Calculated properties

Q: What does r2SCAN give for trigonal Sc₃RhIr₂ in #164?
A: The shear modulus μ is 70.9 GPa, the Young's modulus of elasticity is 187 GPa, the transverse contraction ratio is 0.32, the density is 10.4 g cm⁻³, the inverse volume compressibility is 170 GPa and the universal anisotropic index is 0.07.

Task: estimate the HSE06 result for CmH2Br in R-3m.
Answer: calculated Eg^dir 3.05 eV and calculated band gap in the presence of spin-orbit coupling 2.57 eV